Calculated properties

Within SCAN, Ti$_{2}$TaAl$_{5}$ intermetallic in Pmmm is found to have a unit cell volume (8 atoms) of 126.2 Å³.

β-indium(II) selenide was studied in r²SCAN, where its unit cell volume equals 246.9 Å³ and its number of formula units Z equals 4.

the yttrium cadmium selenide Y$_{2}$CdSe$_{4}$ in Cmc2$_{1}$ was studied in r²SCAN+rVV10, where its unit cell volume equals 709.0 Å³ and its number of formula units Z equals 4.

PtNiCuRu intermetallic in Imm2 was studied in GGA-PBEsol, where its volume of the unit cell equals 202.5 Å³ and its number of atoms in the cell equals 16.

Within HSE, the barium titanium tin sulfide Ba$_{2}$TiSnS$_{6}$ in R$\bar{3}$ is found to have a cell volume (hexagonal axes, Z = 3) of 707.0 Å³.

HfNbC2 in R-3m was studied in r²SCAN, where its volume of the unit cell (hexagonal axes) equals 141.6 Å³ and its number of formula units Z equals 3.

Within r²SCAN, AgInSe2 in Pna21 is found to have a cell volume V (16 atoms) of 449.8 Å³ and a volume per atom of 28.11 Å³.

LuOsPO in P4/nmm was studied in r²SCAN, where its unit cell volume equals 120.5 Å³, its number of formula units Z equals 2 and its volume per atom equals 15.06 Å³.